Simulation summary

MACE-MPA-0 (machine-learned potential) run on SnTaV2 (space group Cmcm) finished: VRH shear modulus G = 62.31 GPa, E_VRH = 165.4 GPa, ν (Hill average) = 0.328, longitudinal acoustic velocity (polycrystalline average) = 4.928 km s⁻¹, transverse acoustic velocity v_T in polycrystalline form = 2.496 km s⁻¹, elastic-constant Debye temperature T_D = 326.1 K
r²SCAN run on crednerite MnCuO2 finished: density = 5.45 g/cc, E_compound − E_competing phases = -3 meV atom⁻¹, atomization energy per atom = 4.71 eV/atom [experimental value: density = 5.34 g/cm³ (crednerite)]
r2SCAN+rVV10 run on C17H9Cl2NO3Pb (space group P-1), (100) surface, ending in Cl over H, from the bulk band edges finished: surface ionization energy = 6.01 eV
r²SCAN run on VLaN3 (space group P1) finished: highest linear electro-optical (Pockels) coefficient = 9.91 pm/V, (n³r)_max = 354 pm/V, largest n³r divided by the dielectric constant along the field = 14.4 pm/V
MACE-MPA-0 (machine-learned potential) run on Mn2Hg2S3Te (space group Pm) finished: ΔH_f = -0.20 eV/atom
HSE06 run on amorphous O-Zr (33.3 at.% Zr, balance O), Mg substitutional on Zr (Mg_Zr), average over sites (remark: this method failed its lab check; a learned potential made the glass) finished: acceptor ionization energy (0/-) = 2.02 eV, charge-state transition level (0/-) under the CBM = 3.19 eV, charge-state transition level (-/2-) referenced to the VBM = 1.08 eV, charge-state transition level (-/2-) under the CBM = 4.13 eV, charge-state transition level (0/2-) referenced to the VBM = 1.55 eV, charge-state transition level (0/2-) under the CBM = 3.66 eV
r²SCAN run on NbTaC2 (space group P4/mmm) finished: shear modulus = 224 GPa, Young's modulus (Y) = 547 GPa, Poisson's ratio σ = 0.22, density = 11.1 g/cc, bulk modulus (K) = 326 GPa, universal anisotropy index A^U = 0.23
r²SCAN run on GaRhLa2 (space group P21/m) finished: number of 4s electrons per gallium atom in filled states = 1.2, DOS-weighted average of E − E_F over occupied Ga 4s states = -6.16 eV, number of 4p electrons per gallium atom in filled states = 2.0, DOS-weighted average of E − E_F over occupied Ga 4p states = -1.77 eV
r2SCAN+U run on FeNa3O3 (space group P21/c) (remark: without LO-TO splitting) finished: top zone-centre optical mode = 709 cm^-1
PBEsol run on Zr2PbB2 (space group P-6m2) finished: ΔH_f = -0.78 eV/atom
PBEsol run on Tc2As3P5 (space group P1) finished: bulk modulus B_0 = 141 GPa
r²SCAN run on MgZr4C2Bi (space group P-6m2) finished: unscreened Drude plasma energy = 4.16 eV, minimum unscreened plasma energy over polarizations = 1.69 eV, energy of the lowest plasmon mode = 15.83 eV, quasi-static Q_LSPR (−ε_1/ε_2) at 633 nm = 0.15, solar absorptance of an opaque sample = 44 %, visible light transmission (VLT) through a 10 nm film = 34 %
LDA run on Y2CoNiIn4 (space group Amm2) finished: D(E) averaged from about 0.4 eV below to about 0.4 eV above E_F = 0.686 states/eV per atom
HSE06 with spin–orbit coupling run on laurionite-type barium hydroxide iodide, negative charge carriers (e⁻) finished: maximum PF/τ at 300 K = 5.6 ×10¹⁰ W/(m K² s), maximum PF/τ at 600 K = 16 ×10¹⁰ W/(m K² s), maximum PF/τ at 900 K = 28 ×10¹⁰ W/(m K² s)
r2SCAN+rVV10 run on U2CrCs2S6 (space group C2/m) finished: modulus of the Cr atomic spin moment with SO coupling = 3.36 μ_B, modulus of the U atomic spin moment with SO coupling = 1.85 μ_B, total spin mag. moment incl. SO coupling = 7.77 μB per formula unit
r2SCAN with spin–orbit coupling run on InPSeS3 (space group P1), positive charge carriers (holes) finished: max. power factor/τ (Seebeck magnitude ≥ 100 μV/K, T = 300 K) = 4.1 ×10¹⁰ W/(m K² s)
r²SCAN run on KSr4(BO3)3 (space group Ama2) finished: root mean square displacement (RMSD) of B along the crystallographic a axis at 298 K = 0.078 Å, root-mean-square displacement of boron atoms along b at 298 K = 0.084 Å, rms displacement of B along c at 298 K = 0.081 Å, root mean square displacement (RMSD) of O along the crystallographic a axis at 298 K = 0.104 Å, root-mean-square displacement of oxygen atoms along b at 298 K = 0.105 Å, rms displacement of O along c at 298 K = 0.093 Å
r²SCAN run on Nb5Ti5P6 (space group Amm2) finished: real part of the dielectric constant at a wavelength of 633 nm = -1.3, imaginary dielectric function ε_2(633 nm) = 26
r²SCAN run on PtCo (space group Cmcm) finished: shear modulus = 84 GPa, Young's modulus (Y) = 226 GPa [experimental value: PtCo (phase not stated): Young's modulus = 196.13 GPa (tempered after quenching, partly ordered)]
r²SCAN run on Y2GeMoO8 (space group I-4) (remark: signs depend on the cell's orientation) finished: e14 = -1.25 C/m², e15 = -0.49 C/m², e31 = -0.26 C/m², e36 = -1.27 C/m²
r2SCAN+rVV10 run on In4WO5 (space group I4/m) finished: density = 7.78 g/cc, E_compound − E_competing phases = 115 meV atom⁻¹, atomization energy per atom = 4.81 eV/atom, DOS at E_F = 0.09 per eV per atom
r2SCAN+rVV10 with HSE06 band edges run on BaTeS3 (space group Pnma), F substitutional on S (F_S), 8d site (0.12, 0.51, 0.84), growth conditions most favorable to the defect finished: midgap formation energy = 1.30 eV
r²SCAN run on Sc2S3 (space group C2/c), at 300 K finished: 50% quantile of the κ_L-weighted phonon frequency distribution = 61 cm^-1, 90% quantile of the κ_L-weighted phonon frequency distribution = 170 cm^-1
r²SCAN run on AlZr3O (space group Pm-3m) finished: ΔH_f = -1.26 eV/atom